1. Au2In2Se3S (Pm): HSE06+D3 unit cell volume 218.9 Å³, number of formula units Z 1
2. manganese ruthenium rhodium germanide (MnRuRhGe) (F-43m): GGA-PBEsol unit cell volume (Z = 4) 211.9 Å³
3. BaIr2Al2 intermetallic (P4/nmm): r²SCAN unit cell volume (Z = 2) 206.4 Å³, volume per atom 20.64 Å³
4. chalcopyrite copper aluminum ditelluride: LDA unit cell volume (16 atoms) 423.2 Å³, volume per atom 26.45 Å³
5. Ruddlesden-Popper Ba4Pb3O10: SevenNet-0 (machine-learned potential) unit cell volume 590.4 Å³, number of atoms in the cell 34
6. cubic lanthanum oxide: r²SCAN unit cell volume 1474 Å³, number of atoms in the cell 80
7. BaMgSiO4 (barium magnesium orthosilicate) (P63): r²SCAN unit cell volume (Z = 6) 632.1 Å³
8. Ge2Si (I4/mmm): r²SCAN unit cell volume (24 atoms) 554.4 Å³
9. Mg2NiAl intermetallic (P63/mmc): HSE unit cell volume (Z = 2) 133.1 Å³
10. Y3RuAl3Si2 (P-62m): r²SCAN unit cell volume 174.8 Å³, number of atoms in the cell 9
11. TaVO5 (P4/n): r²SCAN+U unit cell volume 181.7 Å³, number of atoms in the cell 14
12. indium gallium antimonide (InGa4Sb5) (I-4): GGA-PBEsol unit cell volume 594.4 Å³, number of formula units Z 2
13. barium hafnium titanium oxide (Ba3Hf2TiO9) (P-3m1): GGA-PBEsol unit cell volume (Z = 1) 207.4 Å³, volume per atom 13.82 Å³
14. antiperovskite Sr3PbO (Pm-3m): r²SCAN+rVV10 unit cell volume (Z = 1) 135.8 Å³, volume per atom 27.16 Å³
15. titanium germanide (Ti5Ge4) (P41212): r²SCAN unit cell volume (Z = 4) 576.0 Å³
16. gadolinium manganese germanide (GdMn2Ge2) (I4/mmm): r²SCAN unit cell volume (Z = 2) 183.5 Å³
17. TiC (titanium carbide) (I4/mmm): HSEsol unit cell volume (4 atoms) 39.18 Å³
18. W3Se4STe (P1): rev-vdW-DF2 unit cell volume 189.6 Å³, number of atoms in the cell 9
19. strontium bismuth iodide (Sr8Bi5I) (I-4): r²SCAN+rVV10 unit cell volume (Z = 2) 1040 Å³, volume per atom 37.13 Å³
20. strontium zirconium lead oxide (Sr2ZrPbO6) (P4/mmm): GGA-PBEsol unit cell volume (Z = 1) 145.2 Å³
21. CsICl2 (cesium dichloroiodide) (Pbcn): r²SCAN+rVV10 unit cell volume (Z = 4) 605.8 Å³, volume per atom 37.86 Å³
22. cesium potassium silver arsenide (Cs4KAgAs2) (P63/mmc): r²SCAN+rVV10 unit cell volume 661.0 Å³, number of atoms in the cell 16
23. plutonium manganese germanide (PuMnGe) (P63/mmc): r²SCAN unit cell volume 117.1 Å³, number of formula units Z 2
24. AlB2-type molybdenum diboride: SCAN unit cell volume (Z = 1) 26.13 Å³
25. InSbS2 (P4/mmm): MACE-MPA-0 (machine-learned potential) unit cell volume (4 atoms) 94.52 Å³
26. cobalt chromium zirconium oxide (CoCrZrO5) (Cc): r²SCAN+U unit cell volume 351.7 Å³, number of atoms in the cell 32
27. mercury aluminum tin oxide (HgAl16Sn7O32) (Pm): r²SCANh unit cell volume 779.0 Å³, number of atoms in the cell 56
28. CdScAsSe (R3m): GGA-PBEsol (remark: doubtful: it relaxed to a cell whose proportions differ from the given one's by over 8%) unit cell volume (hexagonal axes) 333.8 Å³, number of atoms in the cell 12, volume per atom 27.81 Å³
29. TmAu3 intermetallic (Pmmn): SCAN unit cell volume (Z = 2) 149.4 Å³
30. wurtzite MgSe (P63mc): r²SCAN unit cell volume (Z = 2) 105.2 Å³
31. Li3Ca3In8 intermetallic (Immm): r²SCAN+rVV10 unit cell volume (28 atoms) 680.4 Å³
32. FeCo2In3Ga intermetallic (C2/m): GGA-PBEsol (remark: doubtful) unit cell volume (Z = 2) 220.3 Å³